Computed values

Crystal  Space group  Theory  Cell volume [Å³]  Number of atoms in the cell  Volume per atom [Å³]
FeAl2Ge  Pna21  r²SCAN  231.4  16  14.46